Computed values

formula	symmetry	functional	formation energy [eV per atom]
trigonal Cs3Ag2PbF9	#164	r2SCAN	-2.28